Simulation summary

According to r2SCAN+rVV10, ZrAl3(001) deposited on rhombohedral CuAlO2(01-12) has a shortest distance across of 1.84 Å and an interface dipole of 0.31 eV.

According to DFT (PBEsol), Hf on the Ti site (HfTi) in L12 TiRh3 (1 of 8 replaced) has a density of states within about 0.4 eV of the Fermi level of 0.880 states/eV per atom.